Calculated properties

formula; space group; system; method; theoretical lowest direct bandgap [eV]
Mg2SeTe; R3m; (11-20) surface, 10.9 Å film; DFT-HSE06; 3.135
InAl4Sb5; I-4m2; -2.4% biaxial strain in the (001) plane; TASK; 1.986
cubic aluminium vanadate; F-43m; +1% biaxial strain in the (001) plane; r2SCAN-L; 3.503
orthorhombic Cd4HgSe2Te3; Imm2; -; r2SCAN0; 1.815